DFT results

Crystal; Symmetry; Case; Functional; Remark; Result
SrZn2Sb2 (strontium zinc antimonide); P-3m1, #164; gap: HSE06, wavelength: 365, period: 100, width: 30, height: 200; Meep, on r2SCAN; -; "wire-grid extinction ratio at 365 nm 57.7 dB; wire-grid transmittance at 365 nm 54 %"
AgGaGeS4; I-4, #82; Mg(Ga); r2SCAN with HSE06 band edges; further charges may be stable; "transition level above valence band (0/-1) 0.56 eV; transition level below conduction band (0/-1) 2.51 eV"
UTcC2 (uranium technetium carbide); Pnma, #62; N(C) (next to 2 Tc and 4 U), 12.5% N; r²SCAN; -; "lattice constant a 5.599 Å; lattice constant b 3.137 Å; lattice constant c 11.02 Å; mean distance from the doped site to its 6 nearest neighbours 2.322 Å; change in volume per atom -0.318 %"
MnGeSe4; C2/m, #12; spins alternating (010) planes; HSE06; -; largest spin moment on one atom 3.702 μB